Computed values

compound; space group; case; functional; remark; result
aluminium monoxycarbide (Al₂CO); R-3m; external pressure of 6 GPa; DFT-PBEsol; -; "lowest zone-center optical phonon frequency (negative if imaginary) 147.9 cm^-1; average lattice thermal conductivity at 300 K 21.18 W/m·K; κL perpendicular to c at 300 K 22.20 W/m·K; κl,avg (300 K, no isotope scattering) 21.20 W/m·K"
C₁₄H₁₄N₄O₄; P-1; external pressure of 2 GPa; rVV10; -; lowest zone-center optical phonon frequency (negative if imaginary) 87.00 cm^-1
TiCo2Pt; P4/mmm; -; DFT-PBEsol; doubtful: the run may have ended in a false, metastable or unconverged electronic or spin state; lowest zone-center optical phonon frequency (negative if imaginary) 148.8 cm^-1
AlBaSiN₃; P2₁; -; HSEsol; -; lowest zone-center optical phonon frequency (negative if imaginary) 113.7 cm^-1
NiW₃B₄ (nickel tungsten boride); Cm; [100], [010] shear strain component = +3.6%; DFT-PBEsol; -; lowest zone-center optical phonon frequency (negative if imaginary) 92.79 cm^-1
NiO2F2; P-1; +2.4% uniaxial strain along [010], other dimensions held; rVV10; -; lowest zone-center optical phonon frequency (negative if imaginary) 143.7 cm^-1
BaCa3Sn8; R32; -; PET-MAD-S 1.6 (machine-learned potential); -; lowest zone-center optical phonon frequency (negative if imaginary) -69.17 cm^-1
Rb₃InP₂ (rubidium indium phosphide); Ibam; -; MACE-MPA-0 (machine-learned potential); -; lowest zone-center optical phonon frequency (negative if imaginary) 29.63 cm^-1